Crystal & Space group & Theory & Result \\
\hline
InGaAsSb & P3m1 & DFT (PBE) & volume of the unit cell 119.6 Å³; number of formula units Z 1; volume per atom 29.90 Å³ \\
lanthanum tungsten nitride LaWN$_{3}$ & R3c & r2SCANh & volume of the unit cell (hexagonal axes) 387.3 Å³; number of formula units Z 6 \\
potassium nickel germanide KNi$_{2}$Ge$_{2}$ & I4/mmm & r2SCAN+rVV10 & volume of the unit cell (10 atoms) 196.1 Å³ \\
ReBiO4 & Cmcm & rSCAN & volume of the unit cell 320.0 Å³; number of formula units Z 4 \\
molybdenum ruthenium silicide MoRuSi & Pnma & r2SCAN meta-GGA & volume of the unit cell (Z = 4) 167.2 Å³; volume per atom 13.93 Å³ \\
rhombohedral Bi$_{2}$Se$_{3}$ & R$\bar{3}$m & DFT-LDA & volume of the unit cell (hexagonal axes) 405.7 Å³; number of formula units Z 3; volume per atom 27.05 Å³ \\
CaCu2Si2 & I4/mmm & r2SCAN meta-GGA & volume of the unit cell 160.6 Å³; number of atoms in the cell 10 \\
TaNbB4 & Immm & r2SCAN meta-GGA & volume of the unit cell 110.1 Å³; number of atoms in the cell 12 \\
Ni3Si & Pm-3m & DFT (PBEsol) & volume of the unit cell 41.45 Å³; number of formula units Z 1 \\
intermetallic RhCo$_{4}$Ni$_{2}$ & R3m & DFT (PBE) & volume of the unit cell (hexagonal axes) 242.6 Å³; number of atoms in the cell 21 \\
potassium sodium tin selenide K$_{3}$NaSn$_{3}$Se$_{8}$ & P4/nbm & optB88-vdW & volume of the unit cell (Z = 2) 917.4 Å³ \\
Tl$_{2}$BrCl & P4/mmm & DFT (PBEsol) & volume of the unit cell 133.9 Å³; number of formula units Z 1 \\